crystal & symmetry & method & remark & result \\
\hline
As1 Ba2 O6 Sc1 & Fm$\bar{3}$m & GGA-PBEsol & - & unit-cell volume 511.9 Å³; number of formula units Z 4; volume per atom 12.80 Å³ \\
SrPdSb & P63/mmc & MS-B86bl & - & unit-cell volume 167.1 Å³; number of atoms in the cell 6 \\
Ir3 Sc2 Y1 & P4/mmm & r²SCAN & - & unit-cell volume (6 atoms) 106.4 Å³; volume per atom 17.74 Å³ \\
Se2 Te2 Ti1 W1 & P3m1 & rVV10 & - & unit-cell volume 148.3 Å³; number of formula units Z 1 \\
Ba2PuNbO6 & C2/m & r²SCAN & - & unit-cell volume (Z = 4) 627.2 Å³; volume per atom 15.68 Å³ \\
strontium disilicide & P4$_3$32 & PET-MAD-S 1.6+D3(BJ) (machine-learned potential) & - & unit-cell volume (Z = 4) 273.9 Å³; volume per atom 22.83 Å³ \\
Fe1 Ni2 O3 & P$\bar{3}$m1 & GGA-PBE & - & unit-cell volume 58.09 Å³; number of atoms in the cell 6 \\
Hf2 Pt9 Ti1 & P$\bar{3}$m1 & HISS & - & unit-cell volume 186.4 Å³; number of atoms in the cell 12 \\
Mg14 Y1 Zr1 & Pm & r²SCAN & - & unit-cell volume 373.1 Å³; number of atoms in the cell 16; volume per atom 23.32 Å³ \\
tungsten dioxide & Pbcn & GGA-PBEsol & - & unit-cell volume (Z = 4) 130.7 Å³; volume per atom 10.89 Å³ \\
Mn2Al2Si & P-3m1 & mBEEF & - & unit-cell volume 71.10 Å³; number of formula units Z 1 \\
Ba3 Cu2 In9 & Immm & r²SCAN & - & unit-cell volume 768.9 Å³; number of formula units Z 2 \\
Ba4 F1 N8 Rb1 Zr4 & P4/nmm & r²SCAN & - & unit-cell volume (Z = 2) 681.8 Å³ \\
Al6 Cu1 Ni3 & Amm2 & HSE & - & unit-cell volume (20 atoms) 256.5 Å³; volume per atom 12.82 Å³ \\
Al12 Ga17 & I$\bar{4}$3m & r²SCAN & - & unit-cell volume (Z = 2) 1003 Å³ \\
Na3 Ni4 O8 & P1 & PBE+U & - & unit-cell volume (15 atoms) 164.1 Å³; volume per atom 10.94 Å³ \\
cesium hexafluorouranate(V) & R$\bar{3}$ & GGA-PBEsol & - & unit-cell volume (hexagonal axes) 465.0 Å³; number of formula units Z 3; volume per atom 19.37 Å³ \\
Au1 Sn1 Y1 & P6$_3$mc & SevenNet-0 (machine-learned potential) & - & unit-cell volume 144.7 Å³; number of atoms in the cell 6 \\
Bi1 Nb1 Te4 & Pmn2$_1$ & PET-OMAD-S (machine-learned potential) & - & unit-cell volume 363.1 Å³; number of atoms in the cell 12 \\
BeHCl & P21/c & r²SCAN+rVV10 & - & unit-cell volume (12 atoms) 171.6 Å³; volume per atom 14.30 Å³ \\
C1 Ge1 Mo1 Sn1 & R3m & DFT-LDA & - & unit-cell volume (hexagonal axes, 12 atoms) 207.9 Å³ \\
Y3Ir2AgIn3 & P-62m & r²SCAN & - & unit-cell volume (Z = 1) 195.8 Å³; volume per atom 21.76 Å³ \\
LuCoTl2 & Pmma & r²SCAN & - & unit-cell volume 357.1 Å³; number of atoms in the cell 16 \\
ZrPt2SSe5 & P3m1 & GFN1-xTB (tight binding) & doubtful: it relaxed to a cell whose proportions differ from the given one's by over 8% & unit-cell volume (Z = 1) 178.0 Å³ \\